DFT results

Compound; Space group; Functional; Superconducting Tc for a Coulomb pseudopotential of 0.10 [K]; Superconducting Tc for a Coulomb pseudopotential of 0.16 [K]
ordered TiGe₀.₂₅Si₁.₇₅; P-1; DFT-PBEsol; 0.00; 0.00
half-Heusler BiNiMg; F-43m; DFT-r2SCAN; 0.00; 0.00
Ti2MnPt; P4/mmm; DFT-r2SCAN; 1.8; 0.57
RhNi₂La₄; Fdd2; DFT-r2SCAN; 9.1; 7.0
Al₂Co₂Ge; P-3m1; DFT-r2SCAN; 0.00; 0.00